First-principles data

Within r2SCAN+U, cubic Ni7CaO12 (space group Im-3, no. 204) is found to have a magnetisation μ_0M of 0.38 T and a spin polarisation P(E_F) of 100 %.
Within r2SCAN, MoAs2S (space group C2/m) is found to have a V_zz(Mo) of 2.81 ×10²¹ V/m², a Mo-site field-gradient asymmetry parameter of 0.95, an unsigned quadrupole coupling constant (QCC) of Mo of 1.49 MHz, a highest zero-field quadrupole resonance frequency of the Mo nuclei of 0.398 MHz, a V_zz(S) of -4.37 ×10²¹ V/m² and a S-site field-gradient asymmetry parameter of 0.11.
In incorporated on the Sn sublattice in tetragonal BiSnLa6 (space group P4/mmm, no. 123) (1 in 4) was studied in MACE-MPA-0 (machine-learned potential), where its energy of substitution equals 0.79 eV.
The (10-10) surface of YPtSn (space group P-62m) (ending in Y over Pt) was studied in r2SCAN, where its outward shift δz of outer Y atoms with respect to mid-slab equals -0.19 Å.